Computed values

## Ti2AuN [P63/mmc]
r²SCAN results
volume of the conventional unit cell (Z = 2): 106.7 Å³

## Sn2SeTe [R-3m]
PBE results
volume of the conventional unit cell (hexagonal axes, 12 atoms): 363.2 Å³

## Sc3AsS3 [P41]
r²SCAN results
volume of the conventional unit cell (28 atoms): 595.0 Å³

## Cu-Pd-In compound CuPd2In3 [P4/mmm]
r²SCAN results
volume of the conventional unit cell (Z = 1): 103.3 Å³

## ZnCdSn2O6 (zinc cadmium tin oxide) [R3]
PBEsol results
volume of the conventional unit cell (hexagonal axes, 30 atoms): 364.2 Å³
volume per atom: 12.14 Å³

## MnHf3N4 [Pm-3m]
r²SCAN results
volume of the conventional unit cell (8 atoms): 90.96 Å³
volume per atom: 11.37 Å³

## U2BN [P21/m]
r²SCAN results
volume of the conventional unit cell (8 atoms): 113.6 Å³

## Ag16Ge7O20(PO4) [P1]
HSE06 results
volume of the conventional unit cell (48 atoms): 707.0 Å³